{"formula": "orthorhombic TiGeSi", "sg": "Cmcm", "case": "spin-orbit: if heavy", "xc": "linear response in r²SCAN", "electron-phonon coupling λ in r2SCAN, with any correction for spin-orbit coupling": 0.23}